Computed values

tetragonal ZnAu5La [No. 119] by r²SCAN => La 5d orbital occupancy per atom 2.3, occupied La 5d band center relative to the Fermi level -3.19 eV, La 4f orbital occupancy per atom 0.2, occupied La 4f band center relative to the Fermi level -2.79 eV, Au 5d orbital occupancy per atom 9.7, occupied Au 5d band center relative to the Fermi level -4.58 eV
monoclinic Sn3AgY3 [No. 12] by r²SCAN (remark: metallic, and in good metals electrons carry most of the heat) => Pugh ratio (K/G) 1.88, P-wave velocity VP 4.30 km s⁻¹, vt 2.40 km s⁻¹, average speed of sound 2.67 km s⁻¹, Debye characteristic temperature 269 K, κ_min 0.58 W/m-K
tetragonal Ga4Pd3IrLa2 [No. 115] by r²SCAN => Fermi-level DOS projected onto La 5d orbitals (per eV per La atom) 0.89, Fermi-level DOS projected onto La 4f orbitals (per eV per La atom) 0.10, Fermi-level DOS projected onto Ir 5d orbitals (per eV per Ir atom) 0.58, Fermi-level DOS projected onto Pd 4d orbitals (per eV per Pd atom) 0.25, Fermi-level DOS projected onto Ga 4s orbitals (per eV per Ga atom) 0.051, Fermi-level DOS projected onto Ga 4p orbitals (per eV per Ga atom) 0.61
orthorhombic Sc3Se2S [No. 71] by r²SCAN => electric field gradient (EFG) Vzz at selenium nuclei -3.02 ×10²¹ V/m², asymmetry parameter η of the Se EFG tensor 0.99, electric field gradient (EFG) Vzz at sulfur nuclei 1.89 ×10²¹ V/m², asymmetry parameter η of the S EFG tensor 0.52, modulus of the sulfur nuclear quadrupole coupling e²Qq/h 3.18 MHz, highest zero-field quadrupole resonance frequency of the S nuclei 1.66 MHz